When Zr$_{4}$FeCo (I422) is calculated with TM, the cell volume (Z = 2) is 219.1 Å³.

When Fr$_{3}$AgF$_{4}$ (Immm) is calculated with r2SCAN, the cell volume (16 atoms) is 414.1 Å³.

We ran AM05 on ordered Sn$_{2.5}$Si$_{0.5}$N$_{4}$ (R-3m) and found that its cell volume (hexagonal axes, 42 atoms) is 520.3 Å³.

When Mg3Hf2TiZr3Pd3 (Cmm2) is calculated with SOGGA, the cell volume is 453.5 Å³ and the number of atoms in the cell is 24.

When LaRu$_{3}$B$_{2}$ (P6/mmm) is calculated with LDA, the cell volume (Z = 1) is 78.24 Å³.

When GaAl$_{3}$N$_{3}$P (Amm2) is calculated with PET-OMat-S+D3(BJ) (machine-learned potential), the cell volume is 202.9 Å³ and the number of atoms in the cell is 16.

When ScNbAl4 (F-43m) is calculated with r2SCAN, the cell volume (Z = 4) is 401.0 Å³.

When WPtNi (I4mm) is calculated with r2SCAN, the cell volume (Z = 2) is 82.61 Å³ and the volume per atom is 13.77 Å³.

When PrCuSe2 (P21/c) is calculated with r²SCANh, the cell volume is 366.2 Å³ and the number of formula units Z is 4.

We ran r2SCAN on Hf$_{6}$Al$_{7}$ (R-3m) and found that its cell volume (hexagonal axes, Z = 3) is 708.2 Å³.

When YRh$_{4}$Ga$_{3}$ (R-3m) is calculated with r2SCAN, the cell volume (hexagonal axes, Z = 3) is 362.2 Å³.

We ran r2SCAN on Ti$_{4}$Rh$_{7}$Si$_{6}$ (Im-3m) and found that its cell volume (34 atoms) is 480.8 Å³.